Simulation summary

Formula & Symmetry & experiment & Functional & Result \\
\hline
Ti6PtSb2 & P-62m & - & r²SCAN & elastic shear modulus 64.3 GPa; E-modulus 166 GPa; Poisson's ratio ν 0.29; ρ_calc 7.41 g/cm3; B 132 GPa; universal anisotropic index 0.22 \\
KSn(SO4)F & P-1 & - & r²SCAN & elastic shear modulus 11.9 GPa; E-modulus 29.8 GPa; Poisson's ratio ν 0.25; ρ_calc 3.40 g/cm3; B 18.4 GPa; universal anisotropic index 2.0 \\
BaSrPb2O6 & Pmn21 & - & r²SCAN & elastic shear modulus 55 GPa; E-modulus 144 GPa \\
BeSi2B2 & Pnma & - & r²SCAN & elastic shear modulus 145 GPa; E-modulus 329 GPa \\
CaBiIn2Te4 & P2/m & - & r²SCAN+rVV10 & elastic shear modulus 23.1 GPa; E-modulus 58.3 GPa; Poisson's ratio ν 0.26; ρ_calc 6.43 g/cm3; B 41.2 GPa; universal anisotropic index 2.1 \\
SrGa5 & P6/mmm & - & r²SCAN & elastic shear modulus 14 GPa; E-modulus 39 GPa \\
silver copper selenide (AgCuSe) & Cmcm & AgCuSe (eucairite): density = 7.7 g/cm³ & r²SCAN & elastic shear modulus 14.9 GPa; E-modulus 40.3 GPa; Poisson's ratio ν 0.35; ρ_calc 6.92 g/cm3; B 38.1 GPa; universal anisotropic index 1.9 \\
C24H24N6O8S2Zn & P-1 & - & r²SCAN+rVV10 & elastic shear modulus 12.5 GPa; E-modulus 32.9 GPa; Poisson's ratio ν 0.31; ρ_calc 1.86 g/cm3; B 21.2 GPa; universal anisotropic index 8.2 \\
Ba7Nb6O21 & R-3m & - & r²SCAN & elastic shear modulus 71.3 GPa; E-modulus 182 GPa; Poisson's ratio ν 0.28; ρ_calc 6.37 g/cm3; B 136 GPa; universal anisotropic index 0.23 \\
CaI2·2H2O & C2/m & - & r²SCAN+rVV10 & elastic shear modulus 6 GPa; E-modulus 15 GPa \\
Rb2MgHgF6 & Fm-3m & - & r²SCAN & elastic shear modulus 26.3 GPa; E-modulus 69.9 GPa; Poisson's ratio ν 0.33; ρ_calc 5.40 g/cm3; B 67.9 GPa; universal anisotropic index 0.14 \\
LaMgRu & Cmce & - & r²SCAN & elastic shear modulus 23.6 GPa; E-modulus 61.7 GPa; Poisson's ratio ν 0.31; ρ_calc 6.07 g/cm3; B 51.0 GPa; universal anisotropic index 2.0 \\